Computed values

Task: estimate the r²SCAN+rVV10 result for cubic CaSe(100) grown on tetragonal SrS2(001).
Answer: work of separation (WoS) 0.510 J m-2, minimum atom–atom distance between film and substrate 2.95 Å and interfacial dipole -0.174 eV

Task: estimate the r2SCAN meta-GGA result for hexagonal Pd5AuAl3 in P63/mcm, No. 193.
Answer: ε2 at 0.5 eV excluding the intraband (Drude) term 63, ε2 at 0.75 eV excluding the intraband (Drude) term 37, ε2 at 1 eV excluding the intraband (Drude) term 35, ε2 at 1.25 eV excluding the intraband (Drude) term 31, ε2 at 1.5 eV excluding the intraband (Drude) term 17 and ε2 at 2 eV excluding the intraband (Drude) term 9.7

Q: What does r²SCANh give for monoclinic PbN3Br in P21/m, No. 11 (using the PbN3Cl cell parameters)?
A: The theoretical energy gap is 3.72 eV.

Task: estimate the r2SCAN meta-GGA result for ScNi9Zn2 in P4/mmm.
Answer: CIELAB lightness L* 84, CIELAB a* (+ red, − green) 1, CIELAB b* (+ yellow, − blue) 8 and C* 8